Computed values

According to r²SCAN, hexagonal Y₃RuAl₃Sn₂ [No. 189] has an energy above hull of 51 meV/atom, a cohesive energy of 4.74 eV/atom, a states at Fermi level of 0.29 per eV per atom, an unenhanced Sommerfeld coefficient of 6.21 mJ/(mol K²), a density of 5.77 g/cm³ and a formation energy with spin-orbit coupling of -0.749 eV/atom. According to r²SCAN, Nb4GaB2P [P-6m2] has an energy above hull of 73 meV/atom, a cohesive energy of 6.28 eV/atom, a states at Fermi level of 0.20 per eV per atom, an unenhanced Sommerfeld coefficient of 3.84 mJ/(mol K²) and a density of 6.99 g/cm³. According to r²SCAN, AcBeUN3 [P21/m] has an energy above hull of 32 meV/atom, a cohesive energy of 5.93 eV/atom, a states at Fermi level of 0.13 per eV per atom, an unenhanced Sommerfeld coefficient of 1.86 mJ/(mol K²), a density of 9.44 g/cm³ and a formation energy with spin-orbit coupling of -1.419 eV/atom. At the r²SCAN level, monoclinic CuAgAl [No. 12] shows an energy above hull of 84 meV/atom, a cohesive energy of 3.53 eV/atom, a states at Fermi level of 0.24 per eV per atom, an unenhanced Sommerfeld coefficient of 1.68 mJ/(mol K²) and a density of 7.59 g/cm³. At the r²SCAN level, tetragonal Cu₄Zn₃Al [No. 139] shows an energy above hull of 18 meV/atom, a cohesive energy of 3.10 eV/atom, a states at Fermi level of 0.21 per eV per atom, an unenhanced Sommerfeld coefficient of 3.92 mJ/(mol K²) and a density of 7.90 g/cm³. At the r²SCAN level, orthorhombic Sc₂Zn [No. 63] shows an energy above hull of 44 meV/atom, a cohesive energy of 3.43 eV/atom, a states at Fermi level of 1.03 per eV per atom, an unenhanced Sommerfeld coefficient of 7.29 mJ/(mol K²) and a density of 4.20 g/cm³. At the r²SCAN level, MnRh3Pt [P21/m] shows an energy above hull of 77 meV/atom, a cohesive energy of 5.27 eV/atom, a states at Fermi level of 1.10 per eV per atom, an unenhanced Sommerfeld coefficient of 12.95 mJ/(mol K²), a density of 13.21 g/cm³ and a formation energy with spin-orbit coupling of -0.225 eV/atom. According to r²SCAN, rhombohedral Sc₂PS [No. 166] has an energy above hull of 0.0 meV/atom, a cohesive energy of 5.56 eV/atom, a states at Fermi level of 0.37 per eV per atom, an unenhanced Sommerfeld coefficient of 3.44 mJ/(mol K²) and a density of 3.47 g/cm³. According to r2SCAN+U+rVV10, Ag3MnCl7 [Cm] has an energy above hull of 91 meV/atom, a states at Fermi level of 0.43 per eV per atom, an unenhanced Sommerfeld coefficient of 11.2 mJ/(mol K²) and a density of 3.90 g/cm³. At the r²SCAN level, monoclinic CsRb₂ZnF₆ [No. 14] shows an energy above hull of 39 meV/atom, a cohesive energy of 3.47 eV/atom, a states at Fermi level of 0.67 per eV per atom, an unenhanced Sommerfeld coefficient of 15.7 mJ/(mol K²) and a density of 4.12 g/cm³. According to r²SCAN, orthorhombic NaBiSn₂S₄ [No. 42] has an energy above hull of 56 meV/atom, a cohesive energy of 3.34 eV/atom, a states at Fermi level of 0.017 per eV per atom, an unenhanced Sommerfeld coefficient of 0.32 mJ/(mol K²), a density of 5.03 g/cm³ and a formation energy with spin-orbit coupling of -0.584 eV/atom. According to r²SCAN, Fe2NiRh [Cmmm] has an energy above hull of 89 meV/atom, a cohesive energy of 4.95 eV/atom, a states at Fermi level of 0.75 per eV per atom, an unenhanced Sommerfeld coefficient of 7.08 mJ/(mol K²) and a density of 9.06 g/cm³.